DFT results

r2SCAN gives Y2MnScS6 [P2_1/c] a single-crystal elastic constant C11 of 117 GPa, a single-crystal elastic constant C12 of 57.2 GPa, a single-crystal elastic constant C13 of 49.6 GPa, a single-crystal elastic constant C22 of 155 GPa, a single-crystal elastic constant C23 of 59.8 GPa and a single-crystal elastic constant C33 of 126 GPa.